Calculated properties

Within r²SCAN+D3, amorphous Ge18Si17Se65 (remark: a learned potential made the glass) is found to have a formation energy of -0.290 eV/atom.

Within r²SCAN+rVV10 with HSE06 band edges, silver(001)/rock salt-type barium oxide (110) is found to have an electron barrier of 0.950 eV.

The 119Sn Mössbauer spectrum of ScMgInSn (Pmmm) was studied in r2SCAN, where its isomer shift against CaSnO3 or SnO2 (Sn) equals 1.99 mm/s, its quadrupole splitting (Sn) equals -1.40 mm/s, its field gradient Vzz (Sn) equals 15.4 ×10²¹ V/m² and its field gradient's asymmetry (Sn) equals 0.79.

Within HSE06, HgScAlSe2Te2 (C2) is found to have a theoretical band gap of 1.6 eV.

Within HSE06, AgGeF5 (C2/c) is found to have a theoretical band gap of 4.1 eV.

Within r2SCAN, ScClF6 (Cmcm) is found to have a volume of 16 Å³/atom.

Within r²SCAN+rVV10, C7H18Br2N4OPdS (P-1) is found to have a quadrupole coupling size (S) of 33.5 MHz and a highest NQR line (S) of 17.1 MHz.

MnV2Se3 (P-6m2) was studied in r2SCAN, where its density equals 5.72 g/cm³, its energy above competing phases equals 36 meV/atom and its cohesive energy equals 4.34 eV/atom.

MgAl2SiP4 (I-4) (temperature: 300) was studied in Boltzmann equation in r²SCAN+rVV10, where its mean lattice thermal conductivity in r2SCAN with dispersion forces at 300 K equals 43.1 W/(m K), its lattice thermal conductivity in its worst direction at 300 K by the Boltzmann equation in r2SCAN equals 38.94 W/(m K), its ratio of the best direction's lattice thermal conductivity to the worst's at 300 K by the Boltzmann equation in r2SCAN equals 1.16, its mean width of the phonons, as a share of their frequency, at 300 K by the Boltzmann equation in r2SCAN equals 0.40 % and its share of the lattice thermal conductivity that is tunnelling between modes at 300 K by the Boltzmann equation in r2SCAN equals 0.33 %.

Within r2SCAN, Ta6Nb5Rh (Immm) is found to have a resistivity times mean free path of 7.5 10⁻¹⁶ Ω m², a resistivity times mean free path, along the best axis of 5.9 10⁻¹⁶ Ω m², a resistivity times mean free path, along the worst axis of 9.2 10⁻¹⁶ Ω m² and a spin polarisation of the current, negative for the minority spin of 0.00 %.

Within r2SCAN, Rh3Cu7 (C2/m) is found to have a unscreened plasma energy of free electrons of 3.83 eV, a least unscreened plasma energy over polarisations of 3.04 eV, a plasmonic quality −ε1/ε2 at 633 nm of 0.53, a sunlight absorbed by an opaque piece of 31 %, a daylight through a 10 nm film of 22 % and a width of hyperbolic range of 0.00 eV.

Within r2SCAN, Ti4RhZn (P4/mmm) is found to have a unscreened plasma energy of free electrons of 3.64 eV, a least unscreened plasma energy over polarisations of 2.27 eV, a lowest plasmon of 15.12 eV, a plasmonic quality −ε1/ε2 at 633 nm of 0.01, a sunlight absorbed by an opaque piece of 42 % and a daylight through a 10 nm film of 17 %.

Within r²SCAN+rVV10 and r²SCAN, LiC3O3N3H3Cl (R3m) is found to have an electron Frohlich coupling of 4.14, an electron polaron binding of 330 meV, a hole Frohlich coupling of 5.27, a hole polaron binding of 421 meV and a mean longitudinal polar phonon of 75 meV.

Zn4TeS3 (I-42m) was studied in r2SCAN, where its net magnetic moment equals 0.0 μB/atom.

AgAlP2Se6 (C2) was studied in GW (G0W0@r²SCAN), where its theoretical band gap equals 2.2 eV. In the lab, AgAlP2Se6 (monoclinic) shows a band gap of 2.42 eV.

Fe2Rh3 (I4/mmm) was studied in r²SCAN+SOC, where its magnetic anisotropy constant equals -0.60 MJ/m³, its magnetic anisotropy energy equals -0.13 meV per magnetic atom and its spin magnetisation equals 1.70 T.